First-principles data

Crystal & Symmetry & Case & Functional & Result \\
\hline
BBaF2GaO3 & P63/m & O_F defect & r2SCAN with HSE06 band edges & unpaired-spin count for q = +2 1; unpaired-spin count for q = +1 0.00; unpaired-spin count for q = 0 1; unpaired-spin count for q = -1 0.00 \\
S3W2 & P21/m & no spin & r2SCAN+rVV10 & calculated Eg 0.00 eV \\